Calculated properties

With r²SCAN, we obtain for tetragonal DyCoGa<sub>5</sub> (P4/mmm) a dysprosium 5d occupation number per atom of 2.6, a Dy 5d-band center vs. E<sub>F</sub> (occupied states) of -3.05 eV, a cobalt 3d occupation number per atom of 8.0, a Co 3d-band center vs. E<sub>F</sub> (occupied states) of -1.83 eV, a gallium 4s occupation number per atom of 1.1 and a Ga 4s-band center vs. E<sub>F</sub> (occupied states) of -6.63 eV.
With r²SCAN, we obtain for PtCuAu6 (P4/mmm) a platinum 5d occupation number per atom of 9.2, a Pt 5d-band center vs. E<sub>F</sub> (occupied states) of -2.37 eV, a copper 3d occupation number per atom of 9.8, a Cu 3d-band center vs. E<sub>F</sub> (occupied states) of -2.22 eV, a gold 5d occupation number per atom of 9.7 and an Au 5d-band center vs. E<sub>F</sub> (occupied states) of -4.31 eV.
With r2SCAN+rVV10, we obtain for triclinic C<sub>16</sub>H<sub>12</sub>Cl<sub>3</sub>FeN<sub>2</sub>O<sub>2</sub> (P-1) a nitrogen 2p occupation number per atom of 3.5, a centre of gravity of the occupied N 2p states with respect to the top of the valence band of -4.67 eV, a hydrogen 1s occupation number per atom of 0.7, a centre of gravity of the occupied H 1s states with respect to the top of the valence band of -6.12 eV, an iron 3d occupation number per atom of 5.8 and a centre of gravity of the occupied Fe 3d states with respect to the top of the valence band of -4.14 eV.
With r²SCAN, we obtain for monoclinic CaLa<sub>8</sub>Rh<sub>4</sub> (C2/m) a lanthanum 5d occupation number per atom of 2.1, a La 5d-band center vs. E<sub>F</sub> (occupied states) of -1.84 eV, a lanthanum 4f occupation number per atom of 0.2, a La 4f-band center vs. E<sub>F</sub> (occupied states) of -2.26 eV, a rhodium 4d occupation number per atom of 8.3 and a Rh 4d-band center vs. E<sub>F</sub> (occupied states) of -2.92 eV.
With r²SCAN, we obtain for hexagonal CaMgIn<sub>6</sub> (P-6m2) an indium 5s occupation number per atom of 1.3, an In 5s-band center vs. E<sub>F</sub> (occupied states) of -4.97 eV, an indium 5p occupation number per atom of 2.1 and an In 5p-band center vs. E<sub>F</sub> (occupied states) of -3.11 eV.
Calculations on LaIr2GaSi (P4/nmm) with r²SCAN yield a lanthanum 5d occupation number per atom of 2.1, a La 5d-band center vs. E<sub>F</sub> (occupied states) of -3.17 eV, a lanthanum 4f occupation number per atom of 0.2, a La 4f-band center vs. E<sub>F</sub> (occupied states) of -2.19 eV, an iridium 5d occupation number per atom of 8.1 and an Ir 5d-band center vs. E<sub>F</sub> (occupied states) of -3.15 eV.
With r²SCAN, we obtain for tetragonal Ti<sub>2</sub>Ta<sub>2</sub>In (I4/mmm) a titanium 3d occupation number per atom of 2.9, a Ti 3d-band center vs. E<sub>F</sub> (occupied states) of -1.31 eV, a tantalum 5d occupation number per atom of 4.1, a Ta 5d-band center vs. E<sub>F</sub> (occupied states) of -1.65 eV, an indium 5s occupation number per atom of 1.2 and an In 5s-band center vs. E<sub>F</sub> (occupied states) of -6.04 eV.
Calculations on monoclinic Rb<sub>2</sub>CeU<sub>2</sub>S<sub>6</sub> (C2/m) with r2SCAN+rVV10 yield a uranium 5f occupation number per atom of 3.0, a U 5f-band center vs. E<sub>F</sub> (occupied states) of -0.87 eV, a sulfur 3p occupation number per atom of 4.7 and a S 3p-band center vs. E<sub>F</sub> (occupied states) of -3.43 eV.
With r²SCAN, we obtain for Ti3PtN (Cmcm) a titanium 3d occupation number per atom of 2.7, a Ti 3d-band center vs. E<sub>F</sub> (occupied states) of -2.33 eV, a platinum 5d occupation number per atom of 8.8, a Pt 5d-band center vs. E<sub>F</sub> (occupied states) of -4.27 eV, a nitrogen 2p occupation number per atom of 4.2 and a N 2p-band center vs. E<sub>F</sub> (occupied states) of -5.35 eV.
With r2SCAN+rVV10, we obtain for C4H10O3S (P21/c) a carbon 2p occupation number per atom of 2.9, a centre of gravity of the occupied C 2p states with respect to the top of the valence band of -5.10 eV, a hydrogen 1s occupation number per atom of 0.6, a centre of gravity of the occupied H 1s states with respect to the top of the valence band of -5.43 eV, an oxygen 2p occupation number per atom of 4.8 and a centre of gravity of the occupied O 2p states with respect to the top of the valence band of -3.21 eV.
Calculations on rhombohedral K<sub>3</sub>(B<sub>12</sub>H<sub>12</sub>)Cl (R-3m) with r²SCAN yield a potassium 3p occupation number per atom of 6.0, a centre of gravity of the occupied K 3p states with respect to the top of the valence band of -11.90 eV, a boron 2p occupation number per atom of 2.5, a hydrogen 1s occupation number per atom of 1.0, a centre of gravity of the occupied H 1s states with respect to the top of the valence band of -2.92 eV and a chlorine 3p occupation number per atom of 5.8.
With r²SCAN, we obtain for tetragonal BaAg<sub>3</sub>Au (I4mm) a barium 5p occupation number per atom of 6.0, a Ba 5p-band center vs. E<sub>F</sub> (occupied states) of -14.02 eV, a silver 4d occupation number per atom of 9.9, an Ag 4d-band center vs. E<sub>F</sub> (occupied states) of -4.76 eV, a gold 5d occupation number per atom of 9.8 and an Au 5d-band center vs. E<sub>F</sub> (occupied states) of -4.49 eV.
With r²SCAN, we obtain for orthorhombic HfV<sub>14</sub>W (Cmmm) a hafnium 5d occupation number per atom of 3.4, a Hf 5d-band center vs. E<sub>F</sub> (occupied states) of -2.07 eV, a vanadium 3d occupation number per atom of 4.0, a V 3d-band center vs. E<sub>F</sub> (occupied states) of -1.49 eV, a tungsten 5d occupation number per atom of 5.2 and a W 5d-band center vs. E<sub>F</sub> (occupied states) of -2.20 eV.
With r²SCAN, we obtain for monoclinic Na<sub>2</sub>CrV<sub>2</sub>Se<sub>6</sub> (C2/m) a chromium 3d occupation number per atom of 4.8, a Cr 3d-band center vs. E<sub>F</sub> (occupied states) of -2.18 eV, a vanadium 3d occupation number per atom of 3.7, a V 3d-band center vs. E<sub>F</sub> (occupied states) of -1.81 eV, a selenium 4p occupation number per atom of 4.7 and a Se 4p-band center vs. E<sub>F</sub> (occupied states) of -2.83 eV.
With r²SCAN, we obtain for orthorhombic Y<sub>5</sub>PtGa<sub>2</sub> (Pbam) a gallium 4p occupation number per atom of 2.6 and a Ga 4p-band center vs. E<sub>F</sub> (occupied states) of -1.39 eV.
With r2SCAN+rVV10, we obtain for orthorhombic Ba<sub>2</sub>GaZrTe<sub>5</sub> (Cmc2<sub>1</sub>) a barium 5p occupation number per atom of 6.0, a Ba 5p-band center vs. E<sub>F</sub> (occupied states) of -14.22 eV, a gallium 4s occupation number per atom of 1.3, a Ga 4s-band center vs. E<sub>F</sub> (occupied states) of -7.46 eV, a gallium 4p occupation number per atom of 1.9 and a zirconium 4d occupation number per atom of 2.8.
Calculations on monoclinic C<sub>6</sub>H<sub>8</sub>N<sub>2</sub> (P2<sub>1</sub>/c) with r2SCAN+rVV10 yield a carbon 2p occupation number per atom of 2.8, a centre of gravity of the occupied C 2p states with respect to the top of the valence band of -4.96 eV, a hydrogen 1s occupation number per atom of 0.7, a centre of gravity of the occupied H 1s states with respect to the top of the valence band of -5.07 eV, a nitrogen 2p occupation number per atom of 3.5 and a centre of gravity of the occupied N 2p states with respect to the top of the valence band of -3.55 eV.
With r²SCAN, we obtain for Ca3PdAu2Sn3 (P-62m) a tin 5p occupation number per atom of 3.3 and a Sn 5p-band center vs. E<sub>F</sub> (occupied states) of -2.62 eV.
Calculations on tetragonal Sc<sub>5</sub>GeS<sub>4</sub> (I4/m) with r²SCAN yield a sulfur 3p occupation number per atom of 4.8 and a S 3p-band center vs. E<sub>F</sub> (occupied states) of -5.45 eV.